First-principles data

Compound, Space group, Functional, Total magnetic moment [μB per formula unit]
Bi5Ir2O12, "C2/m, No. 12", r2SCAN, 0.00